First-principles data

Calculations on Hf2VPt (space group P4/mmm) with OFR2 yield a unit cell volume (Z = 1) of 69.28 Å³.
With DFT (r2SCAN), we obtain for CdSiP2 (space group I-42d) a unit cell volume of 339.4 Å³ and a number of atoms in the cell of 16.
Calculations on Sm2Si2O7 (space group P21/c) with DFT (r2SCAN) yield a unit cell volume (44 atoms) of 528.9 Å³.
Calculations on PbK6 (space group R-3) with DFT (r2SCAN) yield a unit cell volume (hexagonal axes, Z = 3) of 1423 Å³.
Calculations on Ag6Rh (space group I4/mmm) with PET-OMat-S (machine-learned potential) yield a unit cell volume of 240.8 Å³ and a number of atoms in the cell of 14.
Calculations on Cs4BeAsP (space group R3m) with PBE0+SOC yield a unit cell volume (hexagonal axes, 21 atoms) of 886.2 Å³.
Calculations on GdNa5O4 (space group Pmmn) with DFT (r2SCAN) yield a unit cell volume (Z = 2) of 324.0 Å³.
Calculations on TiWSr2O6 (space group C2/m) with TM yield a unit cell volume of 248.7 Å³ and a number of atoms in the cell of 20.